C<sub>22</sub>H<sub>20</sub>N<sub>6</sub>NiS<sub>4</sub> (space group P-1); r²SCAN+rVV10; V<sub>zz</sub> at the Ni nucleus: -15.6 ×10²¹ V/m²; asymmetry parameter η of the Ni EFG tensor: 0.61; magnitude of the Ni quadrupole coupling constant: 61.1 MHz; max. NQR freq. (Ni): 32.4 MHz
LiAcPt<sub>2</sub>Sn<sub>2</sub> (space group P-3m1); r2SCAN; V<sub>zz</sub> at the Li nucleus: 0.02 ×10²¹ V/m²; V<sub>zz</sub> at the Ac nucleus: -13.3 ×10²¹ V/m²; asymmetry parameter η of the Ac EFG tensor: 0.00; V<sub>zz</sub> at the Sn nucleus: 11.3 ×10²¹ V/m²; asymmetry parameter η of the Sn EFG tensor: 0.00
Y<sub>2</sub>MnCo<sub>2</sub> (space group Immm); r2SCAN; V<sub>zz</sub> at the Y nucleus: -5.44 ×10²¹ V/m²; asymmetry parameter η of the Y EFG tensor: 0.52; V<sub>zz</sub> at the Mn nucleus: 6.87 ×10²¹ V/m²; asymmetry parameter η of the Mn EFG tensor: 0.07; magnitude of the Mn quadrupole coupling constant: 54.8 MHz; max. NQR freq. (Mn): 16.4 MHz
K2TeCl4 (space group I4/mmm); r²SCAN+rVV10; V<sub>zz</sub> at the Cl nucleus: 13.7 ×10²¹ V/m²; asymmetry parameter η of the Cl EFG tensor: 0.29; magnitude of the Cl quadrupole coupling constant: 27.1 MHz; max. NQR freq. (Cl): 13.7 MHz
MnCu<sub>4</sub>Zn<sub>7</sub> (space group P-1); r2SCAN; V<sub>zz</sub> at the Mn nucleus: 1.76 ×10²¹ V/m²; asymmetry parameter η of the Mn EFG tensor: 0.96; magnitude of the Mn quadrupole coupling constant: 14.1 MHz; max. NQR freq. (Mn): 3.75 MHz
YMgPt2 (space group P4/mmm); r2SCAN; V<sub>zz</sub> at the Y nucleus: 0.34 ×10²¹ V/m²; asymmetry parameter η of the Y EFG tensor: 0.00; V<sub>zz</sub> at the Mg nucleus: 0.12 ×10²¹ V/m²; asymmetry parameter η of the Mg EFG tensor: 0.00; magnitude of the Mg quadrupole coupling constant: 0.589 MHz; max. NQR freq. (Mg): 0.177 MHz
RuI2Cl (space group Amm2); r²SCAN+rVV10; V<sub>zz</sub> at the Ru nucleus: 15.3 ×10²¹ V/m²; asymmetry parameter η of the Ru EFG tensor: 0.07; magnitude of the Ru quadrupole coupling constant: 170 MHz; max. NQR freq. (Ru): 50.8 MHz; V<sub>zz</sub> at the Cl nucleus: -20.3 ×10²¹ V/m²; asymmetry parameter η of the Cl EFG tensor: 0.09
CaRhCuGe<sub>2</sub> (space group I-4m2); r2SCAN; V<sub>zz</sub> at the Cu nucleus: 1.99 ×10²¹ V/m²; asymmetry parameter η of the Cu EFG tensor: 0.00; magnitude of the Cu quadrupole coupling constant: 10.6 MHz; max. NQR freq. (Cu): 5.29 MHz; V<sub>zz</sub> at the Ge nucleus: -5.81 ×10²¹ V/m²; asymmetry parameter η of the Ge EFG tensor: 0.99
Ca3Ga2Ge3O12 (space group Ia-3d); r2SCAN; V<sub>zz</sub> at the Ca nucleus: -2.35 ×10²¹ V/m²; asymmetry parameter η of the Ca EFG tensor: 0.11; magnitude of the Ca quadrupole coupling constant: 2.32 MHz; max. NQR freq. (Ca): 0.497 MHz; V<sub>zz</sub> at the Ga nucleus: 1.43 ×10²¹ V/m²; asymmetry parameter η of the Ga EFG tensor: 0.00
CaMg<sub>2</sub>Al<sub>2</sub> (space group I4/mmm); r2SCAN; V<sub>zz</sub> at the Ca nucleus: 1.12 ×10²¹ V/m²; asymmetry parameter η of the Ca EFG tensor: 0.00; magnitude of the Ca quadrupole coupling constant: 1.11 MHz; max. NQR freq. (Ca): 0.237 MHz; V<sub>zz</sub> at the Mg nucleus: -0.69 ×10²¹ V/m²; asymmetry parameter η of the Mg EFG tensor: 0.00
NdCo12B6 (space group R-3m); r2SCAN; V<sub>zz</sub> at the B nucleus: 0.69 ×10²¹ V/m²; asymmetry parameter η of the B EFG tensor: 0.63; magnitude of the B quadrupole coupling constant: 0.676 MHz; max. NQR freq. (B): 0.359 MHz
RbTlCu<sub>2</sub>Br<sub>4</sub> (space group I222); r²SCAN+rVV10; V<sub>zz</sub> at the Rb nucleus: 2.35 ×10²¹ V/m²; asymmetry parameter η of the Rb EFG tensor: 0.67; magnitude of the Rb quadrupole coupling constant: 7.60 MHz; max. NQR freq. (Rb): 4.07 MHz; V<sub>zz</sub> at the Tl nucleus: -4.66 ×10²¹ V/m²; asymmetry parameter η of the Tl EFG tensor: 0.16
HfTi2Ni2Pd2As4 (space group Pm); r2SCAN; V<sub>zz</sub> at the Hf nucleus: -12.2 ×10²¹ V/m²; asymmetry parameter η of the Hf EFG tensor: 0.20; magnitude of the Hf quadrupole coupling constant: 996 MHz; max. NQR freq. (Hf): 213 MHz
Ba<sub>2</sub>Ca<sub>3</sub>Bi<sub>4</sub> (space group P2<sub>1</sub>/c); r²SCAN+rVV10; V<sub>zz</sub> at the Ba nucleus: 3.01 ×10²¹ V/m²; asymmetry parameter η of the Ba EFG tensor: 0.69; magnitude of the Ba quadrupole coupling constant: 17.2 MHz; max. NQR freq. (Ba): 9.26 MHz
Zr<sub>2</sub>B (space group C2/m); r2SCAN; V<sub>zz</sub> at the B nucleus: 0.43 ×10²¹ V/m²; asymmetry parameter η of the B EFG tensor: 0.10; magnitude of the B quadrupole coupling constant: 0.419 MHz; max. NQR freq. (B): 0.210 MHz
ZrAuAl (space group P-6m2); r2SCAN; V<sub>zz</sub> at the Zr nucleus: -9.94 ×10²¹ V/m²; asymmetry parameter η of the Zr EFG tensor: 0.00; magnitude of the Zr quadrupole coupling constant: 42.3 MHz; max. NQR freq. (Zr): 12.7 MHz; V<sub>zz</sub> at the Al nucleus: 2.33 ×10²¹ V/m²; asymmetry parameter η of the Al EFG tensor: 0.00
Ba2LaCo2TaO8 (space group P2/m); r²SCAN+U; V<sub>zz</sub> at the Ba nucleus: 2.03 ×10²¹ V/m²; asymmetry parameter η of the Ba EFG tensor: 0.27; magnitude of the Ba quadrupole coupling constant: 11.6 MHz; max. NQR freq. (Ba): 5.86 MHz; V<sub>zz</sub> at the La nucleus: -3.82 ×10²¹ V/m²; asymmetry parameter η of the La EFG tensor: 0.29
Sr2RhIr2 (space group Immm); r2SCAN; V<sub>zz</sub> at the Sr nucleus: -7.53 ×10²¹ V/m²; asymmetry parameter η of the Sr EFG tensor: 0.25; magnitude of the Sr quadrupole coupling constant: 55.6 MHz; max. NQR freq. (Sr): 9.22 MHz; V<sub>zz</sub> at the Rh nucleus: 6.06 ×10²¹ V/m²
FrLuPo<sub>2</sub> (space group R-3m); r²SCAN+rVV10; V<sub>zz</sub> at the Po nucleus: -1.76 ×10²¹ V/m²; asymmetry parameter η of the Po EFG tensor: 0.00
LaFeCoC<sub>2</sub> (space group I-4m2); r2SCAN; V<sub>zz</sub> at the La nucleus: -19.6 ×10²¹ V/m²; asymmetry parameter η of the La EFG tensor: 0.00; magnitude of the La quadrupole coupling constant: 97.5 MHz; max. NQR freq. (La): 20.9 MHz; V<sub>zz</sub> at the Fe nucleus: 1.36 ×10²¹ V/m²; asymmetry parameter η of the Fe EFG tensor: 0.00
NiZn<sub>2</sub>Si<sub>2</sub> (space group C2/m); r2SCAN; V<sub>zz</sub> at the Ni nucleus: 1.55 ×10²¹ V/m²; asymmetry parameter η of the Ni EFG tensor: 0.91; magnitude of the Ni quadrupole coupling constant: 6.06 MHz; max. NQR freq. (Ni): 3.42 MHz
Y<sub>2</sub>IrAl<sub>4</sub>Ge<sub>2</sub> (space group I4/mmm); r2SCAN; V<sub>zz</sub> at the Ge nucleus: -0.66 ×10²¹ V/m²; asymmetry parameter η of the Ge EFG tensor: 0.00; magnitude of the Ge quadrupole coupling constant: 3.11 MHz; max. NQR freq. (Ge): 0.518 MHz
La<sub>2</sub>Mg<sub>2</sub>Ru (space group C2/c); r2SCAN; V<sub>zz</sub> at the La nucleus: 13.4 ×10²¹ V/m²; asymmetry parameter η of the La EFG tensor: 0.22; magnitude of the La quadrupole coupling constant: 66.9 MHz; max. NQR freq. (La): 14.3 MHz; V<sub>zz</sub> at the Mg nucleus: -1.16 ×10²¹ V/m²; asymmetry parameter η of the Mg EFG tensor: 0.80
Rb<sub>2</sub>Ag<sub>2</sub>ZrSe<sub>3</sub>S (space group P1); r²SCAN+rVV10; V<sub>zz</sub> at the Zr nucleus: -1.26 ×10²¹ V/m²; asymmetry parameter η of the Zr EFG tensor: 0.09; magnitude of the Zr quadrupole coupling constant: 5.37 MHz; max. NQR freq. (Zr): 1.61 MHz; V<sub>zz</sub> at the S nucleus: 5.52 ×10²¹ V/m²; asymmetry parameter η of the S EFG tensor: 0.69
C<sub>11</sub>H<sub>16</sub>NO<sub>5</sub>P (space group P2<sub>1</sub>); r²SCAN+rVV10; V<sub>zz</sub> at the P nucleus: 4.23 ×10²¹ V/m²; asymmetry parameter η of the P EFG tensor: 0.44; V<sub>zz</sub> at the N nucleus: 2.92 ×10²¹ V/m²; asymmetry parameter η of the N EFG tensor: 0.52; magnitude of the N quadrupole coupling constant: 1.44 MHz; max. NQR freq. (N): 1.27 MHz
Ti<sub>2</sub>NbZn<sub>2</sub> (space group P-1); r2SCAN; V<sub>zz</sub> at the Nb nucleus: -2.46 ×10²¹ V/m²; asymmetry parameter η of the Nb EFG tensor: 0.23; magnitude of the Nb quadrupole coupling constant: 19.1 MHz; max. NQR freq. (Nb): 3.16 MHz
K<sub>3</sub>ZrS<sub>3</sub> (space group C2/m); r²SCAN+rVV10; V<sub>zz</sub> at the Zr nucleus: -7.88 ×10²¹ V/m²; asymmetry parameter η of the Zr EFG tensor: 0.52; magnitude of the Zr quadrupole coupling constant: 33.6 MHz; max. NQR freq. (Zr): 9.60 MHz
LaAgZnGe2 (space group I-4m2); r2SCAN; V<sub>zz</sub> at the Zn nucleus: -2.36 ×10²¹ V/m²; asymmetry parameter η of the Zn EFG tensor: 0.00; magnitude of the Zn quadrupole coupling constant: 6.96 MHz; max. NQR freq. (Zn): 2.09 MHz; V<sub>zz</sub> at the Ge nucleus: 9.17 ×10²¹ V/m²; asymmetry parameter η of the Ge EFG tensor: 0.40
Tl<sub>4</sub>SeS<sub>2</sub> (space group Cmcm); r²SCAN+rVV10; V<sub>zz</sub> at the Se nucleus: -23.0 ×10²¹ V/m²; asymmetry parameter η of the Se EFG tensor: 0.63; V<sub>zz</sub> at the S nucleus: 11.7 ×10²¹ V/m²; asymmetry parameter η of the S EFG tensor: 0.07; magnitude of the S quadrupole coupling constant: 19.7 MHz; max. NQR freq. (S): 9.85 MHz
PbMgMn<sub>2</sub>F<sub>8</sub> (space group Cmmm); r²SCAN+U; V<sub>zz</sub> at the Mn nucleus: 3.56 ×10²¹ V/m²; asymmetry parameter η of the Mn EFG tensor: 0.63; magnitude of the Mn quadrupole coupling constant: 28.4 MHz; max. NQR freq. (Mn): 7.98 MHz
MnCo<sub>10</sub>B<sub>3</sub> (space group Fm-3m); r2SCAN; V<sub>zz</sub> at the Mn nucleus: 0.00 ×10²¹ V/m²; V<sub>zz</sub> at the B nucleus: 0.13 ×10²¹ V/m²; asymmetry parameter η of the B EFG tensor: 0.00; magnitude of the B quadrupole coupling constant: 0.124 MHz; max. NQR freq. (B): 0.062 MHz
Bi<sub>3</sub>ScMo<sub>2</sub>O<sub>12</sub> (space group C2/c); r2SCAN; V<sub>zz</sub> at the Sc nucleus: -4.17 ×10²¹ V/m²; asymmetry parameter η of the Sc EFG tensor: 0.04; magnitude of the Sc quadrupole coupling constant: 22.2 MHz; max. NQR freq. (Sc): 4.76 MHz; V<sub>zz</sub> at the Mo nucleus: 4.59 ×10²¹ V/m²; asymmetry parameter η of the Mo EFG tensor: 0.59